Calculated properties

Mg<sub>14</sub>ZnAl (No. 123) / r²SCAN / imaginary dielectric function ε<sub>2</sub> (interband only) at 3 eV 2.7 / imaginary dielectric function ε<sub>2</sub> (interband only) at 5 eV 0.55
Mg2Pd3Al5 (Cmc21) / r²SCAN / imaginary dielectric function ε<sub>2</sub> (interband only) at 0.5 eV 107 / imaginary dielectric function ε<sub>2</sub> (interband only) at 0.75 eV 65 / imaginary dielectric function ε<sub>2</sub> (interband only) at 1 eV 42 / imaginary dielectric function ε<sub>2</sub> (interband only) at 1.25 eV 38 / imaginary dielectric function ε<sub>2</sub> (interband only) at 1.5 eV 29 / imaginary dielectric function ε<sub>2</sub> (interband only) at 2 eV 22
CoIr4Ga3 (I4/mmm) / r²SCAN / imaginary dielectric function ε<sub>2</sub> (interband only) at 0.5 eV 14 / imaginary dielectric function ε<sub>2</sub> (interband only) at 0.75 eV 16 / imaginary dielectric function ε<sub>2</sub> (interband only) at 1 eV 18 / imaginary dielectric function ε<sub>2</sub> (interband only) at 1.25 eV 20 / imaginary dielectric function ε<sub>2</sub> (interband only) at 1.5 eV 21 / imaginary dielectric function ε<sub>2</sub> (interband only) at 2 eV 20
MgZrPt6 (P4/mmm) / r²SCAN / imaginary dielectric function ε<sub>2</sub> (interband only) at 0.5 eV 24 / imaginary dielectric function ε<sub>2</sub> (interband only) at 0.75 eV 31 / imaginary dielectric function ε<sub>2</sub> (interband only) at 1 eV 33 / imaginary dielectric function ε<sub>2</sub> (interband only) at 1.25 eV 29 / imaginary dielectric function ε<sub>2</sub> (interband only) at 1.5 eV 28 / imaginary dielectric function ε<sub>2</sub> (interband only) at 2 eV 28
Ti3Au2Ga3 (Immm) / r²SCAN / imaginary dielectric function ε<sub>2</sub> (interband only) at 0.5 eV 76 / imaginary dielectric function ε<sub>2</sub> (interband only) at 0.75 eV 48 / imaginary dielectric function ε<sub>2</sub> (interband only) at 1 eV 39 / imaginary dielectric function ε<sub>2</sub> (interband only) at 1.25 eV 30 / imaginary dielectric function ε<sub>2</sub> (interband only) at 1.5 eV 28 / imaginary dielectric function ε<sub>2</sub> (interband only) at 2 eV 22
Sr<sub>2</sub>Pt<sub>4</sub>GaSn<sub>3</sub> (No. 115) / r²SCAN / imaginary dielectric function ε<sub>2</sub> (interband only) at 3 eV 6.1 / imaginary dielectric function ε<sub>2</sub> (interband only) at 5 eV 6.3
Sr<sub>3</sub>PdZn (No. 11) / r²SCAN / imaginary dielectric function ε<sub>2</sub> (interband only) at 3 eV 4.8 / imaginary dielectric function ε<sub>2</sub> (interband only) at 5 eV 2.2
Pd<sub>3</sub>PtGe<sub>4</sub> (No. 6) / r²SCAN / imaginary dielectric function ε<sub>2</sub> (interband only) at 3 eV 15 / imaginary dielectric function ε<sub>2</sub> (interband only) at 5 eV 9.7
RbZn<sub>2</sub>F<sub>6</sub> (No. 162) / r²SCAN / imaginary dielectric function ε<sub>2</sub> (interband only) at 3 eV 0.04 / imaginary dielectric function ε<sub>2</sub> (interband only) at 5 eV 0.01
BaCu<sub>3</sub>Si<sub>2</sub> (No. 12) / r²SCAN / imaginary dielectric function ε<sub>2</sub> (interband only) at 0.5 eV 49 / imaginary dielectric function ε<sub>2</sub> (interband only) at 0.75 eV 29 / imaginary dielectric function ε<sub>2</sub> (interband only) at 1 eV 26 / imaginary dielectric function ε<sub>2</sub> (interband only) at 1.25 eV 20 / imaginary dielectric function ε<sub>2</sub> (interband only) at 1.5 eV 20 / imaginary dielectric function ε<sub>2</sub> (interband only) at 2 eV 13
Mg2HfSn (P4/mmm) / r²SCAN / imaginary dielectric function ε<sub>2</sub> (interband only) at 0.5 eV 23 / imaginary dielectric function ε<sub>2</sub> (interband only) at 0.75 eV 19 / imaginary dielectric function ε<sub>2</sub> (interband only) at 1 eV 18 / imaginary dielectric function ε<sub>2</sub> (interband only) at 1.25 eV 18 / imaginary dielectric function ε<sub>2</sub> (interband only) at 1.5 eV 21 / imaginary dielectric function ε<sub>2</sub> (interband only) at 2 eV 17
Ni<sub>8</sub>BP<sub>2</sub> (No. 12) / r²SCAN / imaginary dielectric function ε<sub>2</sub> (interband only) at 0.5 eV 37 / imaginary dielectric function ε<sub>2</sub> (interband only) at 0.75 eV 33 / imaginary dielectric function ε<sub>2</sub> (interband only) at 1 eV 37 / imaginary dielectric function ε<sub>2</sub> (interband only) at 1.25 eV 32 / imaginary dielectric function ε<sub>2</sub> (interband only) at 1.5 eV 28 / imaginary dielectric function ε<sub>2</sub> (interband only) at 2 eV 18
Y<sub>6</sub>C<sub>4</sub>Te (No. 63) / r²SCAN / imaginary dielectric function ε<sub>2</sub> (interband only) at 0.5 eV 15 / imaginary dielectric function ε<sub>2</sub> (interband only) at 0.75 eV 16 / imaginary dielectric function ε<sub>2</sub> (interband only) at 1 eV 14 / imaginary dielectric function ε<sub>2</sub> (interband only) at 1.25 eV 12 / imaginary dielectric function ε<sub>2</sub> (interband only) at 1.5 eV 9.5 / imaginary dielectric function ε<sub>2</sub> (interband only) at 2 eV 11
Mg<sub>5</sub>Ga<sub>4</sub>Sn (No. 123) / r²SCAN / imaginary dielectric function ε<sub>2</sub> (interband only) at 3 eV 8.5 / imaginary dielectric function ε<sub>2</sub> (interband only) at 5 eV 2.0
Lu2Fe2O7 (Fd-3m) / r2SCAN+U / imaginary dielectric function ε<sub>2</sub> (interband only) at 0.5 eV 7.3 / imaginary dielectric function ε<sub>2</sub> (interband only) at 0.75 eV 11 / imaginary dielectric function ε<sub>2</sub> (interband only) at 1 eV 10 / imaginary dielectric function ε<sub>2</sub> (interband only) at 1.25 eV 6.7 / imaginary dielectric function ε<sub>2</sub> (interband only) at 1.5 eV 4.2 / imaginary dielectric function ε<sub>2</sub> (interband only) at 2 eV 2.8
Mg<sub>3</sub>Rh<sub>2</sub>Pt (No. 164) / r²SCAN / imaginary dielectric function ε<sub>2</sub> (interband only) at 3 eV 8.3 / imaginary dielectric function ε<sub>2</sub> (interband only) at 5 eV 5.5
ZrCuInGa (No. 47) / r²SCAN / imaginary dielectric function ε<sub>2</sub> (interband only) at 0.5 eV 22 / imaginary dielectric function ε<sub>2</sub> (interband only) at 0.75 eV 22 / imaginary dielectric function ε<sub>2</sub> (interband only) at 1 eV 21 / imaginary dielectric function ε<sub>2</sub> (interband only) at 1.25 eV 18 / imaginary dielectric function ε<sub>2</sub> (interband only) at 1.5 eV 17 / imaginary dielectric function ε<sub>2</sub> (interband only) at 2 eV 19
Mg3Au12Ga (P4/mmm) / r²SCAN / imaginary dielectric function ε<sub>2</sub> (interband only) at 0.5 eV 101 / imaginary dielectric function ε<sub>2</sub> (interband only) at 0.75 eV 29 / imaginary dielectric function ε<sub>2</sub> (interband only) at 1 eV 14 / imaginary dielectric function ε<sub>2</sub> (interband only) at 1.25 eV 7.5 / imaginary dielectric function ε<sub>2</sub> (interband only) at 1.5 eV 4.8 / imaginary dielectric function ε<sub>2</sub> (interband only) at 2 eV 8.7
BaIrZnGa2 (P4/mmm) / r²SCAN / imaginary dielectric function ε<sub>2</sub> (interband only) at 0.5 eV 0.44 / imaginary dielectric function ε<sub>2</sub> (interband only) at 0.75 eV 1.8 / imaginary dielectric function ε<sub>2</sub> (interband only) at 1 eV 4.7 / imaginary dielectric function ε<sub>2</sub> (interband only) at 1.25 eV 8.3 / imaginary dielectric function ε<sub>2</sub> (interband only) at 1.5 eV 9.9 / imaginary dielectric function ε<sub>2</sub> (interband only) at 2 eV 12
Ti3Ni5P4 (Pm) / r²SCAN / imaginary dielectric function ε<sub>2</sub> (interband only) at 3 eV 15 / imaginary dielectric function ε<sub>2</sub> (interband only) at 5 eV 8.9
Ti<sub>3</sub>Ga<sub>5</sub> (No. 63) / r²SCAN / imaginary dielectric function ε<sub>2</sub> (interband only) at 3 eV 13 / imaginary dielectric function ε<sub>2</sub> (interband only) at 5 eV 19
SrAg<sub>2</sub>Zn<sub>2</sub> (No. 139) / r²SCAN / imaginary dielectric function ε<sub>2</sub> (interband only) at 0.5 eV 39 / imaginary dielectric function ε<sub>2</sub> (interband only) at 0.75 eV 40 / imaginary dielectric function ε<sub>2</sub> (interband only) at 1 eV 36 / imaginary dielectric function ε<sub>2</sub> (interband only) at 1.25 eV 27 / imaginary dielectric function ε<sub>2</sub> (interband only) at 1.5 eV 19 / imaginary dielectric function ε<sub>2</sub> (interband only) at 2 eV 11
Co<sub>3</sub>Cu<sub>2</sub>Ga<sub>8</sub> (No. 65) / r²SCAN / imaginary dielectric function ε<sub>2</sub> (interband only) at 3 eV 18 / imaginary dielectric function ε<sub>2</sub> (interband only) at 5 eV 9.2
Cu<sub>2</sub>HgGeTeSe<sub>3</sub> (No. 8) / r2SCAN+rVV10 / imaginary dielectric function ε<sub>2</sub> (interband only) at 0.5 eV 4.5 / imaginary dielectric function ε<sub>2</sub> (interband only) at 0.75 eV 4.9 / imaginary dielectric function ε<sub>2</sub> (interband only) at 1 eV 5.8 / imaginary dielectric function ε<sub>2</sub> (interband only) at 1.25 eV 7.6 / imaginary dielectric function ε<sub>2</sub> (interband only) at 1.5 eV 11 / imaginary dielectric function ε<sub>2</sub> (interband only) at 2 eV 7.2
DyNi2Ge2 (I4/mmm) / r²SCAN / imaginary dielectric function ε<sub>2</sub> (interband only) at 3 eV 9.6 / imaginary dielectric function ε<sub>2</sub> (interband only) at 5 eV 9.4
La<sub>4</sub>AuGeO (No. 63) / r²SCAN / imaginary dielectric function ε<sub>2</sub> (interband only) at 3 eV 9.2 / imaginary dielectric function ε<sub>2</sub> (interband only) at 5 eV 6.6
Y<sub>4</sub>RuCd (No. 216) / r²SCAN / imaginary dielectric function ε<sub>2</sub> (interband only) at 0.5 eV 60 / imaginary dielectric function ε<sub>2</sub> (interband only) at 0.75 eV 39 / imaginary dielectric function ε<sub>2</sub> (interband only) at 1 eV 38 / imaginary dielectric function ε<sub>2</sub> (interband only) at 1.25 eV 36 / imaginary dielectric function ε<sub>2</sub> (interband only) at 1.5 eV 24 / imaginary dielectric function ε<sub>2</sub> (interband only) at 2 eV 22
Ca2HfRh5Si2 (P4/mbm) / r²SCAN / imaginary dielectric function ε<sub>2</sub> (interband only) at 3 eV 9.7 / imaginary dielectric function ε<sub>2</sub> (interband only) at 5 eV 10
La2Co2Si (C2/c) / r²SCAN / imaginary dielectric function ε<sub>2</sub> (interband only) at 0.5 eV 59 / imaginary dielectric function ε<sub>2</sub> (interband only) at 0.75 eV 47 / imaginary dielectric function ε<sub>2</sub> (interband only) at 1 eV 46 / imaginary dielectric function ε<sub>2</sub> (interband only) at 1.25 eV 37 / imaginary dielectric function ε<sub>2</sub> (interband only) at 1.5 eV 35 / imaginary dielectric function ε<sub>2</sub> (interband only) at 2 eV 29
Ba2Ag3BiSb4 (P-4m2) / r2SCAN+rVV10 / imaginary dielectric function ε<sub>2</sub> (interband only) at 0.5 eV 11 / imaginary dielectric function ε<sub>2</sub> (interband only) at 0.75 eV 8.4 / imaginary dielectric function ε<sub>2</sub> (interband only) at 1 eV 11 / imaginary dielectric function ε<sub>2</sub> (interband only) at 1.25 eV 13 / imaginary dielectric function ε<sub>2</sub> (interband only) at 1.5 eV 18 / imaginary dielectric function ε<sub>2</sub> (interband only) at 2 eV 19
LaZnSn (No. 194) / r²SCAN / imaginary dielectric function ε<sub>2</sub> (interband only) at 3 eV 16 / imaginary dielectric function ε<sub>2</sub> (interband only) at 5 eV 9.0
Pd<sub>6</sub>In<sub>2</sub>Te (No. 189) / r²SCAN / imaginary dielectric function ε<sub>2</sub> (interband only) at 3 eV 9.2 / imaginary dielectric function ε<sub>2</sub> (interband only) at 5 eV 5.3